Calculated properties

rhombohedral TiNb3Co7Cu in #160, under uniaxial strain of -1.5% in the [11-20] direction; PBEsol; applied uniaxial stress (σ > 0 for tension) -5.395 GPa
La2Pd4GaAl3 in P-4m2, -3.6% uniaxial strain along [001]; r²SCAN; applied uniaxial stress (σ > 0 for tension) -2.319 GPa